Calculated properties

(1 0 0)-oriented orthorhombic ErIrGa surface (space group Pnma), Er-terminated, with Ga beneath | r2SCAN | surface energy σ 1.49 J/m^2
hexagonal InGaBP3 (space group P63mc) | PET-MAD-S 1.6 (machine-learned potential) | bulk modulus B 87 GPa
orthorhombic Ba2GaSbS5 (space group Pnma) | r2SCAN+rVV10 | average Ba Bader charge 1.52 e | average Ga Bader charge 1.23 e | average Sb Bader charge 1.28 e | average S Bader charge -1.11 e
trigonal Sr2SnTe3 (space group P-3m1) | r2SCAN50 | calculated direct band gap 3.693 eV
orthorhombic Lu3Pd5 (space group Cmcm) | r2SCAN | plasma frequency 3.83 eV | r.m.s. Fermi speed 5.77 ×10⁵ m/s | product of resistivity and mean free path 20.6 ×10⁻¹⁶ Ω m² | smallest principal plasma frequency 3.03 eV | maximum plasma frequency 4.50 eV | ρλ along the most favorable axis 15.4 ×10⁻¹⁶ Ω m²
cubic TaPtCoZn (space group F-43m) | PET-OMat-S (machine-learned potential) (remark: not the ground state) | aggregate compressional wave velocity VP 4.335 km/s | shear sound speed (polycrystalline) 1.874 km/s | elastic-constant Debye temperature TD 257.1 K
amorphous As22Se78 | r2SCAN+rVV10 (remark: a learned potential made the glass) | harmonic phonon specific heat at 500 K 0.314 kJ/(kg K) | harmonic phonon specific heat at 600 K 0.316 kJ/(kg K)
tetragonal CaMg6NiO8 (space group P4/mmm), at 300 K | r2SCAN+U | frequency below which phonons contribute 50% of κL in 100 nm grains 150 cm⁻¹ | frequency below which phonons contribute 90% of κL in 100 nm grains 354 cm⁻¹
sinoite (Si2N2O), defect pair of substitutional C on the N site and N on the O site | HSE06 | (2-/-) level relative to the valence band maximum 3.44 eV | (2-/-) level's depth below the conduction band minimum 3.16 eV
CuPSe (space group Pnma), (010) surface | r2SCAN | surface energy σ 0.41 J/m^2
Sc4S3 (space group Cmmm) | r2SCAN, from the optical spectrum | plasma frequency of the conduction electrons 2.92 eV
monoclinic GdNbO4, +2% uniaxial strain along [010] | PET-OMat-S (machine-learned potential) | strain-induced change in total energy 2.515 meV per atom | uniaxial stress σ (positive in tension) 2.933 GPa